{"compound": "TaFeGe", "space_group": "No. 186", "method": "PBEsol+DMFT", "electronic specific heat coefficient [mJ/(mol K²)]": 16.632}
{"compound": "BiCrAsO6", "space_group": "No. 5", "method": "r²SCAN+U", "50 K vibrational entropy [J/(mol K)]": 14.4, "100 K vibrational entropy [J/(mol K)]": 45.0, "200 K vibrational entropy [J/(mol K)]": 108.9, "298 K vibrational entropy [J/(mol K)]": 167.4, "600 K vibrational entropy [J/(mol K)]": 298.8, "1000 K vibrational entropy [J/(mol K)]": 407.7}